Formula	Space group	Method	Result
SrRh	Pnma	r²SCAN	unit-cell volume (8 atoms) 219.2 Å³
MgY$_2$Zn$_2$Cd$_2$	C2/m	r²SCAN+D3(BJ)-ATM	unit-cell volume 304.1 Å³; number of formula units Z 2; volume per atom 21.72 Å³
hexagonal WSi2	P6222	LDA	unit-cell volume 118.7 Å³; number of formula units Z 3
CuSn$_4$	Ccce	PBEsol	unit-cell volume 466.8 Å³; number of atoms in the cell 20
LiV$_2$Cr$_2$Co$_2$B$_{12}$	Immm	r²SCAN	unit-cell volume 293.0 Å³; number of formula units Z 2; volume per atom 7.710 Å³
bcc tantalum	-	PBEsol	unit-cell volume (2 atoms) 35.32 Å³; volume per atom 17.66 Å³
Sc$_6$PtAl$_2$	P$\bar{6}$2m	r²SCAN	unit-cell volume 194.6 Å³; number of atoms in the cell 9
PZT 50/50 (Pb$_2$ZrTiO$_6$)	P4mm	PBE	unit-cell volume (10 atoms) 142.7 Å³; volume per atom 14.27 Å³